Computed values

tetragonal LaAu2Ge2 (I4/mmm, no. 139) by r²SCAN+D3 => unit cell volume (Z = 2) 205.8 Å³
monoclinic Ba2Cu2HfS5 (C2/m, no. 12) by HISS => unit cell volume 447.4 Å³, number of formula units Z 2